DFT results

| compound | symmetry | case | functional | result |
|---|---|---|---|---|
| In₂SbTe | P4/mmm, #123 | - | DFT-r2SCAN | magnetization M 0.0 μB/atom |
| ZrSnSi2O8 | I-4 | 1 + 1 superlattice | DFT-PBEsol | volume 10 Å^3/atom |